When pyrite-type OsTe2 is calculated with DFT (PBE), the cell volume (Z = 4) is 273.7 Å³.
We ran DFT (r2SCAN) on Ta3Pd in P4/nmm, no. 129 and found that its cell volume (8 atoms) is 137.5 Å³ and its volume per atom is 17.19 Å³.
When CaSnSb2O8 in Cmmm is calculated with DFT (r2SCAN), the cell volume is 298.6 Å³, the number of formula units Z is 2 and the volume per atom is 12.44 Å³.
We ran GFN1-xTB (tight binding) on graphite (C) in P63/mmc, no. 194 and found that its cell volume (4 atoms) is 34.22 Å³.
We ran DFT (PBEsol) on TiWAlC in P-6m2, no. 187 and found that its cell volume is 105.7 Å³, its number of formula units Z is 2 and its volume per atom is 13.21 Å³.
We ran hybrid DFT (HSE06) on trirutile Cr2WO6 and found that its cell volume (18 atoms) is 185.6 Å³.
When TlHgRhI6 in P312, no. 149 is calculated with DFT (PBEsol), the cell volume (Z = 1) is 338.0 Å³.
We ran DFT (r2SCAN) on MgCu4Al8 in I4/mmm, no. 139 and found that its cell volume (26 atoms) is 383.5 Å³ and its volume per atom is 14.75 Å³.